r2SCAN + SOC gives n-type conduction in NaI·2H<sub>2</sub>O (space group P-1, triclinic) a thermoelectric power (TEP) at 300 K with doping of 1e+18 per cubic centimetre of -374 μV K⁻¹, a thermoelectric power (TEP) at 300 K with doping of 1e+19 per cubic centimetre of -186 μV K⁻¹ and a thermoelectric power (TEP) at 300 K with doping of 1e+20 per cubic centimetre of -55 μV K⁻¹.

HSE06 + SOC gives holes in BeP2 (space group C2/c) a thermoelectric power (TEP) at 300 K with doping of 1e+18 per cubic centimetre of 481 μV K⁻¹, a thermoelectric power (TEP) at 300 K with doping of 1e+19 per cubic centimetre of 289 μV K⁻¹, a thermoelectric power (TEP) at 300 K with doping of 1e+20 per cubic centimetre of 124 μV K⁻¹ and a thermoelectric power (TEP) at 300 K with doping of 1e+21 per cubic centimetre of 44 μV K⁻¹.

r2SCAN + SOC gives electrons in CaSO4 (space group P6222) a thermoelectric power (TEP) at 300 K with doping of 1e+18 per cubic centimetre of -437 μV K⁻¹, a thermoelectric power (TEP) at 300 K with doping of 1e+19 per cubic centimetre of -244 μV K⁻¹, a thermoelectric power (TEP) at 300 K with doping of 1e+20 per cubic centimetre of -87 μV K⁻¹ and a thermoelectric power (TEP) at 300 K with doping of 1e+21 per cubic centimetre of -21 μV K⁻¹.

HSE06 + SOC gives positive charge carriers (holes) in TiBaOF4 (space group #57) a thermoelectric power (TEP) at 300 K with doping of 1e+18 per cubic centimetre of 702 μV K⁻¹, a thermoelectric power (TEP) at 300 K with doping of 1e+19 per cubic centimetre of 504 μV K⁻¹, a thermoelectric power (TEP) at 300 K with doping of 1e+20 per cubic centimetre of 305 μV K⁻¹ and a thermoelectric power (TEP) at 300 K with doping of 1e+21 per cubic centimetre of 106 μV K⁻¹.

r2SCAN + SOC predicts that n-type conduction in Y<sub>3</sub>NbO<sub>7</sub> (space group C222<sub>1</sub>, orthorhombic) has a thermoelectric power (TEP) at 300 K with doping of 1e+18 per cubic centimetre of -581 μV K⁻¹, a thermoelectric power (TEP) at 300 K with doping of 1e+19 per cubic centimetre of -386 μV K⁻¹, a thermoelectric power (TEP) at 300 K with doping of 1e+20 per cubic centimetre of -208 μV K⁻¹ and a thermoelectric power (TEP) at 300 K with doping of 1e+21 per cubic centimetre of -76 μV K⁻¹.

HSE06 + SOC predicts that n-type conduction in PtS (space group P4<sub>2</sub>/m, tetragonal) has a thermoelectric power (TEP) at 300 K with doping of 1e+18 per cubic centimetre of -472 μV K⁻¹, a thermoelectric power (TEP) at 300 K with doping of 1e+19 per cubic centimetre of -275 μV K⁻¹, a thermoelectric power (TEP) at 300 K with doping of 1e+20 per cubic centimetre of -100 μV K⁻¹ and a thermoelectric power (TEP) at 300 K with doping of 1e+21 per cubic centimetre of -44 μV K⁻¹.

r2SCAN + SOC gives electrons in Hg2CdS3 (space group Cc) (remark: The undoped crystal's own electrons and holes change the coefficient by 10 μV/K or more up to 10¹⁸ per cm³ at 600 K and up to 10¹⁸ at 900 K, and the second set's often at heavier doping and lower temperature too. Those values hang on the gap, and on giving electrons and holes the same relaxation time. r2SCAN usually makes a gap too narrow. HSE06 gives these bands a gap of 0.94 eV) a thermoelectric power (TEP) at 300 K with doping of 1e+18 per cubic centimetre of -146 μV K⁻¹ and a thermoelectric power (TEP) at 300 K with doping of 1e+19 per cubic centimetre of -50 μV K⁻¹.

HSE06 + SOC predicts that holes in BeGeAsP (space group I212121) has a thermoelectric power (TEP) at 300 K with doping of 1e+18 per cubic centimetre of 414 μV K⁻¹, a thermoelectric power (TEP) at 300 K with doping of 1e+19 per cubic centimetre of 238 μV K⁻¹, a thermoelectric power (TEP) at 300 K with doping of 1e+20 per cubic centimetre of 106 μV K⁻¹ and a thermoelectric power (TEP) at 300 K with doping of 1e+21 per cubic centimetre of 36 μV K⁻¹.

HSE06 + SOC predicts that holes in HfZrO4 (space group I41/a) has a thermoelectric power (TEP) at 300 K with doping of 1e+18 per cubic centimetre of 770 μV K⁻¹, a thermoelectric power (TEP) at 300 K with doping of 1e+19 per cubic centimetre of 572 μV K⁻¹, a thermoelectric power (TEP) at 300 K with doping of 1e+20 per cubic centimetre of 376 μV K⁻¹ and a thermoelectric power (TEP) at 300 K with doping of 1e+21 per cubic centimetre of 193 μV K⁻¹.

HSE06 + SOC gives hole transport in CaAs (space group P-62m, hexagonal) a thermoelectric power (TEP) at 300 K with doping of 1e+18 per cubic centimetre of 383 μV K⁻¹, a thermoelectric power (TEP) at 300 K with doping of 1e+19 per cubic centimetre of 202 μV K⁻¹, a thermoelectric power (TEP) at 300 K with doping of 1e+20 per cubic centimetre of 70 μV K⁻¹ and a thermoelectric power (TEP) at 300 K with doping of 1e+21 per cubic centimetre of 28 μV K⁻¹.

HSE06 + SOC predicts that n-type conduction in Cu<sub>2</sub>HgGeSe<sub>2</sub>S<sub>2</sub> (space group C2, monoclinic) has a thermoelectric power (TEP) at 300 K with doping of 1e+18 per cubic centimetre of -216 μV K⁻¹, a thermoelectric power (TEP) at 300 K with doping of 1e+19 per cubic centimetre of -71 μV K⁻¹ and a thermoelectric power (TEP) at 300 K with doping of 1e+20 per cubic centimetre of -33 μV K⁻¹.

HSE06 + SOC predicts that n-type conduction in AgMnO<sub>4</sub> (space group P2<sub>1</sub>/c, monoclinic) has a thermoelectric power (TEP) at 300 K with doping of 1e+18 per cubic centimetre of -691 μV K⁻¹, a thermoelectric power (TEP) at 300 K with doping of 1e+19 per cubic centimetre of -492 μV K⁻¹, a thermoelectric power (TEP) at 300 K with doping of 1e+20 per cubic centimetre of -297 μV K⁻¹ and a thermoelectric power (TEP) at 300 K with doping of 1e+21 per cubic centimetre of -117 μV K⁻¹.

HSE06 + SOC predicts that electrons in CaMgGe (space group P-62m) has a thermoelectric power (TEP) at 300 K with doping of 1e+18 per cubic centimetre of -230 μV K⁻¹, a thermoelectric power (TEP) at 300 K with doping of 1e+19 per cubic centimetre of -103 μV K⁻¹ and a thermoelectric power (TEP) at 300 K with doping of 1e+20 per cubic centimetre of -62 μV K⁻¹.

r2SCAN + SOC predicts that hole transport in shandite-type Co<sub>3</sub>InSnS<sub>2</sub> (remark: The undoped crystal's own electrons and holes change the coefficient by 10 μV/K or more up to 10¹⁹ per cm³ at 300 K, up to 10²⁰ at 600 K and up to 10²¹ at 900 K, and the second set's often at heavier doping and lower temperature too. Those values hang on the gap, and on giving electrons and holes the same relaxation time. r2SCAN usually makes a gap too narrow. HSE06 gives these bands a gap of 0.62 eV) has a thermoelectric power (TEP) at 300 K with doping of 1e+18 per cubic centimetre of 245 μV K⁻¹, a thermoelectric power (TEP) at 300 K with doping of 1e+19 per cubic centimetre of 374 μV K⁻¹, a thermoelectric power (TEP) at 300 K with doping of 1e+20 per cubic centimetre of 207 μV K⁻¹ and a thermoelectric power (TEP) at 300 K with doping of 1e+21 per cubic centimetre of 65 μV K⁻¹.

r2SCAN + SOC predicts that holes in Ba2SmNbO6 (space group Fm-3m) has a thermoelectric power (TEP) at 300 K with doping of 1e+18 per cubic centimetre of 757 μV K⁻¹, a thermoelectric power (TEP) at 300 K with doping of 1e+19 per cubic centimetre of 558 μV K⁻¹, a thermoelectric power (TEP) at 300 K with doping of 1e+20 per cubic centimetre of 362 μV K⁻¹ and a thermoelectric power (TEP) at 300 K with doping of 1e+21 per cubic centimetre of 175 μV K⁻¹.

r2SCAN + SOC gives electrons in HoCuGe (space group P63/mmc) (remark: The undoped crystal's own electrons and holes change the coefficient by 10 μV/K or more up to 10²¹ per cm³ at 300 K, up to 10²¹ at 600 K and up to 10²¹ at 900 K, and the second set's often at heavier doping and lower temperature too. Those values hang on the overlap, and on giving electrons and holes the same relaxation time. r2SCAN can close a real gap. In the DFT code and without spin-orbit coupling, HSE06 gives these bands no gap) a thermoelectric power (TEP) at 300 K with doping of 1e+18 per cubic centimetre of -13 μV K⁻¹, a thermoelectric power (TEP) at 300 K with doping of 1e+19 per cubic centimetre of -13 μV K⁻¹, a thermoelectric power (TEP) at 300 K with doping of 1e+20 per cubic centimetre of -13 μV K⁻¹ and a thermoelectric power (TEP) at 300 K with doping of 1e+21 per cubic centimetre of -15 μV K⁻¹.

r2SCAN + SOC gives hole transport in Ca<sub>3</sub>Te<sub>2</sub>Se (space group Immm, orthorhombic) a thermoelectric power (TEP) at 300 K with doping of 1e+18 per cubic centimetre of 385 μV K⁻¹, a thermoelectric power (TEP) at 300 K with doping of 1e+19 per cubic centimetre of 201 μV K⁻¹, a thermoelectric power (TEP) at 300 K with doping of 1e+20 per cubic centimetre of 85 μV K⁻¹ and a thermoelectric power (TEP) at 300 K with doping of 1e+21 per cubic centimetre of 27 μV K⁻¹.

r2SCAN + SOC predicts that hole transport in Sr<sub>2</sub>CdTeO<sub>6</sub> (space group P2<sub>1</sub>/c, monoclinic) has a thermoelectric power (TEP) at 300 K with doping of 1e+18 per cubic centimetre of 714 μV K⁻¹, a thermoelectric power (TEP) at 300 K with doping of 1e+19 per cubic centimetre of 516 μV K⁻¹, a thermoelectric power (TEP) at 300 K with doping of 1e+20 per cubic centimetre of 321 μV K⁻¹ and a thermoelectric power (TEP) at 300 K with doping of 1e+21 per cubic centimetre of 147 μV K⁻¹.

HSE06 + SOC predicts that hole transport in BiTaO<sub>4</sub> (space group I4<sub>1</sub>/a, tetragonal) has a thermoelectric power (TEP) at 300 K with doping of 1e+18 per cubic centimetre of 667 μV K⁻¹, a thermoelectric power (TEP) at 300 K with doping of 1e+19 per cubic centimetre of 468 μV K⁻¹, a thermoelectric power (TEP) at 300 K with doping of 1e+20 per cubic centimetre of 273 μV K⁻¹ and a thermoelectric power (TEP) at 300 K with doping of 1e+21 per cubic centimetre of 95 μV K⁻¹.

r2SCAN + SOC gives hole transport in CsMnO<sub>4</sub> (space group Pnma, orthorhombic) (remark: The holes are so heavy that they may hop rather than move in bands, which the calculation assumes) a thermoelectric power (TEP) at 300 K with doping of 1e+18 per cubic centimetre of 814 μV K⁻¹, a thermoelectric power (TEP) at 300 K with doping of 1e+19 per cubic centimetre of 616 μV K⁻¹, a thermoelectric power (TEP) at 300 K with doping of 1e+20 per cubic centimetre of 418 μV K⁻¹ and a thermoelectric power (TEP) at 300 K with doping of 1e+21 per cubic centimetre of 224 μV K⁻¹.

HSE06 + SOC gives n-type conduction in 2H-MoSe<sub>2</sub> a thermoelectric power (TEP) at 300 K with doping of 1e+18 per cubic centimetre of -628 μV K⁻¹, a thermoelectric power (TEP) at 300 K with doping of 1e+19 per cubic centimetre of -430 μV K⁻¹, a thermoelectric power (TEP) at 300 K with doping of 1e+20 per cubic centimetre of -242 μV K⁻¹ and a thermoelectric power (TEP) at 300 K with doping of 1e+21 per cubic centimetre of -90 μV K⁻¹.

r2SCAN + SOC gives n-type conduction in HgGa<sub>4</sub>As<sub>4</sub>Se (space group R3m, rhombohedral) (remark: The undoped crystal's own electrons and holes change the coefficient by 10 μV/K or more up to 10¹⁸ per cm³ at 900 K, and the second set's often at heavier doping and lower temperature too. Those values hang on the gap, and on giving electrons and holes the same relaxation time. r2SCAN usually makes a gap too narrow. HSE06 gives these bands a gap of 0.90 eV) a thermoelectric power (TEP) at 300 K with doping of 1e+18 per cubic centimetre of -124 μV K⁻¹ and a thermoelectric power (TEP) at 300 K with doping of 1e+19 per cubic centimetre of -39 μV K⁻¹.

HSE06 + SOC gives n-type conduction in K<sub>4</sub>SiO<sub>4</sub> (space group P2<sub>1</sub>/c, monoclinic) a thermoelectric power (TEP) at 300 K with doping of 1e+18 per cubic centimetre of -402 μV K⁻¹, a thermoelectric power (TEP) at 300 K with doping of 1e+19 per cubic centimetre of -211 μV K⁻¹ and a thermoelectric power (TEP) at 300 K with doping of 1e+20 per cubic centimetre of -68 μV K⁻¹.

HSE06 + SOC gives hole transport in β-MgSO<sub>4</sub> a thermoelectric power (TEP) at 300 K with doping of 1e+18 per cubic centimetre of 692 μV K⁻¹, a thermoelectric power (TEP) at 300 K with doping of 1e+19 per cubic centimetre of 494 μV K⁻¹, a thermoelectric power (TEP) at 300 K with doping of 1e+20 per cubic centimetre of 298 μV K⁻¹ and a thermoelectric power (TEP) at 300 K with doping of 1e+21 per cubic centimetre of 119 μV K⁻¹.